DFT results

Within r²SCAN+rVV10, La4Sb3S (R-3m, #166) is found to have a unit cell volume (hexagonal axes) of 774.5 Å³, a number of formula units Z of 3 and a volume per atom of 32.27 Å³. CaSe (R3m, #160) was studied in AM05, where its unit cell volume (hexagonal axes, 12 atoms) equals 311.0 Å³ and its volume per atom equals 25.92 Å³. Mn2Ni8Ga4AlSi (R-3m, #166) was studied in r²SCAN, where its unit cell volume (hexagonal axes, Z = 3) equals 567.8 Å³. Pd5In (P2/m) was studied in r²SCAN, where its unit cell volume equals 93.53 Å³ and its number of formula units Z equals 1. Ca2ZnBi2 (Cmc21, #36) was studied in r²SCAN+rVV10, where its unit cell volume (Z = 4) equals 582.8 Å³. ordered Mg0.5Cd0.5Te (R3m, #160) was studied in GGA-PBEsol, where its unit cell volume (hexagonal axes, 12 atoms) equals 405.6 Å³. Nb5W (C2/m) was studied in r²SCAN, where its unit cell volume (Z = 2) equals 211.2 Å³. Ba2PdS (Fd-3m, #227) was studied in r²SCAN, where its unit cell volume (Z = 16) equals 2163 Å³. CaCu2As2 (P-3m1, #164) was studied in BEEF-vdW, where its unit cell volume equals 100.5 Å³ and its number of formula units Z equals 1. Within r²SCAN+rVV10, MgSb2I2 (P-3m1, #164) is found to have a unit cell volume (Z = 1) of 176.6 Å³ and a volume per atom of 35.32 Å³. GaSe (I4/mmm, #139) was studied in LDA, where its unit cell volume equals 155.1 Å³ and its number of formula units Z equals 4. Cs3Fe2Cl9 (C2/m, #12) was studied in r²SCAN+U+rVV10, where its unit cell volume equals 772.8 Å³ and its number of atoms in the cell equals 28. Within r²SCAN, Ba3BN2I3 (Pmm2, #25) is found to have a unit cell volume of 369.1 Å³ and a number of atoms in the cell of 9. Within MS1, Rb3TaTe4 (I-43m) is found to have a unit cell volume (16 atoms) of 725.0 Å³. Within GFN1-xTB (tight binding), hcp Ag (P63/mmc) is found to have a unit cell volume (2 atoms) of 37.82 Å³ and a volume per atom of 18.91 Å³. Within r²SCAN, YFe2Si3 (Cmcm, #63) is found to have a unit cell volume of 347.3 Å³ and a number of atoms in the cell of 24. pyrite-type TiO2 (Pa-3, #205) was studied in SevenNet-0 (machine-learned potential), where its unit cell volume (12 atoms) equals 116.2 Å³. Within r²SCAN, ZrBeB4 (Cmmm, #65) is found to have a unit cell volume (24 atoms) of 207.6 Å³. Within PET-OMat-S+D3(BJ) (machine-learned potential), Rb5CuSb2 (R-3m, #166) is found to have a unit cell volume (hexagonal axes, Z = 3) of 928.5 Å³. Within r²SCAN, Pb6Te2SSe3 (Cm, #8) is found to have a unit cell volume (24 atoms) of 772.8 Å³. Within r²SCAN, CsKZn2Bi2 (P-3m1, #164) is found to have a unit cell volume of 218.0 Å³, a number of formula units Z of 1 and a volume per atom of 36.33 Å³. scheelite-type CsRuO4 (I41/a, #88) was studied in r²SCAN, where its unit cell volume equals 502.6 Å³, its number of formula units Z equals 4 and its volume per atom equals 20.94 Å³. Within r²SCAN+rVV10, N2O4 (P21/c, #14) is found to have a unit cell volume (Z = 2) of 146.3 Å³. C (Fd-3m) was studied in PBEsol+D3(BJ), where its unit cell volume (8 atoms) equals 44.55 Å³ and its volume per atom equals 5.569 Å³.